Calculated properties

Ca3Bi2Te6 (#166) by r2SCAN+rVV10 → electron density of states mass 0.39 m_e, effective density of conduction states at 300 K 6.2e+18 per cm³, distance to the next conduction band 0.04 eV, hole mass 0.79 m_e, hole density of states mass 0.77 m_e, effective density of valence states at 300 K 1.7e+19 per cm³
C15H13BrCl2N2O3 (#2) by r2SCAN+rVV10 → electron density of states mass 6.2 m_e, effective density of conduction states at 300 K 3.9e+20 per cm³, distance to the next conduction band 0.06 eV, hole mass 20 m_e, hole density of states mass 10 m_e, effective density of valence states at 300 K 7.9e+20 per cm³
YRuO3 (#62) by r2SCAN meta-GGA → electron density of states mass 5.5 m_e, effective density of conduction states at 300 K 3.2e+20 per cm³, distance to the next conduction band of its spin 0.00 eV, hole mass 2.2 m_e, hole density of states mass 6.6 m_e, effective density of valence states at 300 K 4.2e+20 per cm³
NaCaNbO4 (#63) by r2SCAN meta-GGA → electron density of states mass 0.64 m_e, effective density of conduction states at 300 K 1.3e+19 per cm³, distance to the next conduction band 0.52 eV, hole mass 2.1 m_e, hole density of states mass 2.8 m_e, effective density of valence states at 300 K 1.2e+20 per cm³
lanthanum fluorocarbonate (#189) by r2SCAN meta-GGA → electron density of states mass 21 m_e, effective density of conduction states at 300 K 2.5e+21 per cm³, distance to the next conduction band 0.00 eV, hole mass 2.6 m_e, hole density of states mass 11 m_e, effective density of valence states at 300 K 9.1e+20 per cm³
Mg3CoBr8 (R-3m) by r2SCAN+U+rVV10 → electron density of states mass 17 m_e, effective density of conduction states at 300 K 1.7e+21 per cm³, distance to the next conduction band of its spin 0.40 eV, hole mass 1.9 m_e, hole density of states mass 2.7 m_e, effective density of valence states at 300 K 1.1e+20 per cm³
KLiMnBr4 (#11) by r2SCAN+U+rVV10 → electron density of states mass 0.55 m_e, effective density of conduction states at 300 K 1e+19 per cm³, distance to the next conduction band of its spin 0.14 eV, hole mass 1.7 m_e, hole density of states mass 4.4 m_e, effective density of valence states at 300 K 2.3e+20 per cm³
Sr2NiF6 (#136) by r2SCAN+U → electron density of states mass 13 m_e, effective density of conduction states at 300 K 1.1e+21 per cm³, distance to the next conduction band of its spin 0.00 eV, distance to the conduction bottom of the other spin 0.16 eV, hole mass 42 m_e, hole density of states mass 17 m_e
Cu3B7O13I boracite by r2SCAN meta-GGA → electron density of states mass 23 m_e, effective density of conduction states at 300 K 2.8e+21 per cm³, distance to the next conduction band of its spin 0.00 eV, hole mass 1.5 m_e, hole density of states mass 5.1 m_e, effective density of valence states at 300 K 2.9e+20 per cm³
KAgAuBr6 (P1) by r2SCAN+rVV10 → electron density of states mass 4.6 m_e, effective density of conduction states at 300 K 2.5e+20 per cm³, distance to the next conduction band of its spin 0.56 eV, distance to the conduction bottom of the other spin 0.59 eV, hole mass 3.8 m_e, hole density of states mass 4.0 m_e
Ra2CdAs2 (#36) by r2SCAN+rVV10 → electron density of states mass 0.11 m_e, effective density of conduction states at 300 K 9.6e+17 per cm³, distance to the next conduction band 1.11 eV, hole mass 0.45 m_e, hole density of states mass 0.57 m_e, effective density of valence states at 300 K 1.1e+19 per cm³
YInTeO6 (#149) by r2SCAN meta-GGA → electron density of states mass 0.43 m_e, effective density of conduction states at 300 K 7e+18 per cm³, distance to the next conduction band 3.00 eV, hole mass 6.9 m_e, hole density of states mass 11 m_e, effective density of valence states at 300 K 8.7e+20 per cm³